We ran r2SCAN+rVV10 on a disordered solid solution of Pb₀.₀₆₂Cd₀.₉₃₈S [P6₃mc, #186] and found that its average first-neighbour Cd–S interatomic distance is 2.54 Å and its average first-neighbour Pb–S interatomic distance is 2.80 Å. We ran r2SCAN+U on a disordered solid solution of Mn₀.₇₅Ni₀.₂₅MoO₄ [P2/c, #13] and found that its average first-neighbour Ni–O interatomic distance is 2.09 Å and its average first-neighbour Mn–O interatomic distance is 2.15 Å. We ran r2SCAN meta-GGA on a disordered solid solution of BaSn₀.₅₂₄Ti₀.₄₇₆O₃ [Pm3̄m, #221] and found that its average first-neighbour Ti–O interatomic distance is 2.00 Å and its average first-neighbour Sn–O interatomic distance is 2.07 Å. When a random alloy of V3Ge0.25Al0.75 [Pm-3n] is calculated with r2SCAN meta-GGA, the average first-neighbour V–Ge interatomic distance is 2.67 Å and the average first-neighbour V–Al interatomic distance is 2.69 Å.